First-principles data

monoclinic YAu₃Zn₉ (space group C2/m, No. 12)
functional: DFT-r2SCAN
4d-projected local density of states at the Fermi level per eV per yttrium atom: 1.24
5d-projected local density of states at the Fermi level per eV per gold atom: 0.093
3d-projected local density of states at the Fermi level per eV per zinc atom: 0.007

orthorhombic Zr₃Co (space group Pnma, No. 62)
functional: DFT-r2SCAN
4d-projected local density of states at the Fermi level per eV per zirconium atom: 1.12
3d-projected local density of states at the Fermi level per eV per cobalt atom: 0.67

monoclinic Ni₈PtP₂ (space group Cm, No. 8)
functional: DFT-r2SCAN
3d-projected local density of states at the Fermi level per eV per nickel atom: 0.79
5d-projected local density of states at the Fermi level per eV per platinum atom: 1.06
3p-projected local density of states at the Fermi level per eV per phosphorus atom: 0.24

tetragonal Ca₂CuAu₃Ge₄ (space group P4̄m2, No. 115)
functional: DFT-r2SCAN
3d-projected local density of states at the Fermi level per eV per calcium atom: 0.24
3d-projected local density of states at the Fermi level per eV per copper atom: 0.16
5d-projected local density of states at the Fermi level per eV per gold atom: 0.11
4s-projected local density of states at the Fermi level per eV per germanium atom: 0.055
4p-projected local density of states at the Fermi level per eV per germanium atom: 0.44

rhombohedral Ti₂CSe (space group R3m, No. 160)
functional: DFT-r2SCAN
3d-projected local density of states at the Fermi level per eV per titanium atom: 0.31
2p-projected local density of states at the Fermi level per eV per carbon atom: 0.022
4p-projected local density of states at the Fermi level per eV per selenium atom: 0.021

orthorhombic LaHfNi₂Al₄ (space group Amm2, No. 38)
functional: DFT-r2SCAN
5d-projected local density of states at the Fermi level per eV per lanthanum atom: 0.54
4f-projected local density of states at the Fermi level per eV per lanthanum atom: 0.055
5d-projected local density of states at the Fermi level per eV per hafnium atom: 0.84
3d-projected local density of states at the Fermi level per eV per nickel atom: 0.26
3p-projected local density of states at the Fermi level per eV per aluminum atom: 0.24

trigonal Sc₃CoRh₂ (space group P3̄m1, No. 164)
functional: DFT-r2SCAN
3d-projected local density of states at the Fermi level per eV per scandium atom: 0.22
3d-projected local density of states at the Fermi level per eV per cobalt atom: 0.14
4d-projected local density of states at the Fermi level per eV per rhodium atom: 0.16

cubic CeIrSi (space group P2₁3, No. 198)
functional: DFT-r2SCAN
5d-projected local density of states at the Fermi level per eV per cerium atom: 0.27
4f-projected local density of states at the Fermi level per eV per cerium atom: 1.02
5d-projected local density of states at the Fermi level per eV per iridium atom: 0.16
3p-projected local density of states at the Fermi level per eV per silicon atom: 0.15

monoclinic SrAuZn₁₁ (space group C2/m, No. 12)
functional: DFT-r2SCAN
4d-projected local density of states at the Fermi level per eV per strontium atom: 0.96
5d-projected local density of states at the Fermi level per eV per gold atom: 0.087
3d-projected local density of states at the Fermi level per eV per zinc atom: 0.008

tetragonal Mn₂Pd₉Zn (space group P4/mmm, No. 123)
functional: DFT-r2SCAN
3d-projected local density of states at the Fermi level per eV per manganese atom: 0.22
4d-projected local density of states at the Fermi level per eV per palladium atom: 0.94
3d-projected local density of states at the Fermi level per eV per zinc atom: 0.012

MoBe12 (space group I4/mmm)
functional: DFT-r2SCAN
4d-projected local density of states at the Fermi level per eV per molybdenum atom: 0.79

Cu3AuIn (space group Imma)
functional: DFT-r2SCAN
3d-projected local density of states at the Fermi level per eV per copper atom: 0.084
5d-projected local density of states at the Fermi level per eV per gold atom: 0.080
5s-projected local density of states at the Fermi level per eV per indium atom: 0.080
5p-projected local density of states at the Fermi level per eV per indium atom: 0.46